When Br$_2$IK$_7$O$_2$ (space group No. 139) is calculated with r2SCAN+rVV10, the m$_e$* is 0.45 mₑ.

We ran r2SCAN on calcium chromium nitride (Ca$_5$CrN$_5$) (space group No. 12) and found that its m$_e$* is 0.78 mₑ.

When calcium lanthanum cobalt oxide (CaLa$_3$Co$_2$O$_8$) (space group No. 8) is calculated with r2SCAN+U, the m$_e$* is 2.60 mₑ.

When B$_4$Fr$_2$O$_9$Si (space group No. 5) is calculated with r2SCAN, the m$_e$* is 0.50 mₑ.

We ran r2SCAN on AlBeNa$_3$O$_8$Si$_2$ (space group No. 18) and found that its m$_e$* is 0.50 mₑ.

We ran r2SCAN+U on CoCr2GeO6 (space group R3) and found that its m$_e$* is 2.20 mₑ.

We ran r2SCAN+U+rVV10 on rubidium potassium iron bromide (RbKFe$_2$Br$_8$) (space group No. 2) and found that its m$_e$* is 14.00 mₑ.

We ran PBEsol on SSe$_3$Sr$_4$ (space group No. 123) (remark: doubtful) and found that its m$_e$* is 0.37 mₑ.

We ran r2SCAN on lithium aluminum osmium oxide (Li$_4$AlOsO$_6$) (space group No. 5) and found that its m$_e$* is 8.90 mₑ.

We ran r2SCAN on zirconium titanium oxide (ZrTiO$_4$) (space group No. 18) and found that its m$_e$* is 5.30 mₑ.

When AsCa$_2$P$_7$ (space group No. 1) is calculated with TM, the m$_e$* is 0.68 mₑ.

We ran r2SCAN+rVV10 on Fr2NaEuBr6 (space group Fm-3m) and found that its m$_e$* is 20.00 mₑ.